First-principles data

crystal	space group	functional	result
orthorhombic CsCeCoS₃	Cmcm	r²SCAN+rVV10	orbital-resolved DOS at E_F for Ce 5d (eV⁻¹ per Ce atom) 0.040; orbital-resolved DOS at E_F for Ce 4f (eV⁻¹ per Ce atom) 1.79; orbital-resolved DOS at E_F for Co 3d (eV⁻¹ per Co atom) 0.25; orbital-resolved DOS at E_F for S 3p (eV⁻¹ per S atom) 0.019
monoclinic CaLa₃Rh₂	C2/m	r2SCAN meta-GGA	orbital-resolved DOS at E_F for Ca 3d (eV⁻¹ per Ca atom) 0.35; orbital-resolved DOS at E_F for La 5d (eV⁻¹ per La atom) 0.97; orbital-resolved DOS at E_F for La 4f (eV⁻¹ per La atom) 0.072; orbital-resolved DOS at E_F for Rh 4d (eV⁻¹ per Rh atom) 0.11